monoclinic Ni₄Co₂Fe₃Mn₃ (space group P2/m) was studied in r2SCAN (remark: another spin order may be lower), where its net magnetic moment equals 25.95 μB per formula unit.
Within PBEsol, BaLuMn2O6 (space group P4/mmm) (remark: another spin order may be lower) is found to have a total magnetic moment of 6.91 μB per formula unit.